r2SCAN predicts that MgZn4Al2 [I4/mmm] has a R(450 nm) of 84 %, a R(550 nm) of 84 %, a R(633 nm) of 83 % and a R(650 nm) of 82 %.

HSE06 predicts that the (100) facet of tetragonal BaHfN2 [P4/nmm, tetragonal] (terminated by BaHfN2 over BaHfN2, from the bulk band edges) has a surface IP of 3.26 eV.

r2SCAN with spin–orbit coupling predicts that conduction-band electrons in triclinic ZnTaO3 [P-1, triclinic] has a thermopower at 600 K for a doping level of 1e+18 cm⁻³ of -605 uV/K, a thermopower at 600 K for a doping level of 1e+19 cm⁻³ of -408 uV/K, a thermopower at 600 K for a doping level of 1e+20 cm⁻³ of -223 uV/K and a thermopower at 600 K for a doping level of 1e+21 cm⁻³ of -87 uV/K.

PBEsol gives K(Cs) (6-fold site) in monoclinic Cs3IrF6 [C2/m, monoclinic] (1 in 9) a lattice parameter a of 11.33 Å, a b lattice parameter of 6.581 Å, a c of 6.655 Å, an average nearest-neighbor distance at the 6-coordinate dopant site of 2.584 Å and a change in average atomic volume of -3.460 %.

r2SCAN predicts that rhombohedral Li8CeSe6 [R-3, rhombohedral] has a distance between the nearest lithium and selenium atoms of 2.52 Å and a distance between the nearest cerium and selenium atoms of 2.85 Å.

r2SCAN+rVV10 with dielectric-dependent hybrid r2SCAN band edges predicts that F-43m BeTe(100) with an I-42d ZnGeAs2(100) overlayer, lattice match 2 (remark: not checked against measurements) has a VBM of ZnGeAs2 relative to BeTe of 0.21 eV and a CBM of ZnGeAs2 relative to BeTe of -1.53 eV.

r2SCAN+rVV10 predicts that BaPbSiS4 [P21/m] has an electron occupation of the 5p subshell per barium atom of 6.0, an occupied Ba 5p band centre relative to the VBM of -12.02 eV, an electron occupation of the 6s subshell per lead atom of 2.0, an occupied Pb 6s band centre relative to the VBM of -6.39 eV, an electron occupation of the 6p subshell per lead atom of 1.4 and an electron occupation of the 3p subshell per silicon atom of 2.2.

r2SCAN+rVV10 shifted to the HSE06 gap gives orthorhombic Ca3Se2S [Immm, orthorhombic] a long-wavelength index of refraction of 2.21, an optical dielectric constant of 4.90, an index of refraction at 589 nm of 2.31, a long-wavelength refractive-index anisotropy of 0.002, a birefringence at 589 nm of 0.002 and an Abbe number V_d of 17.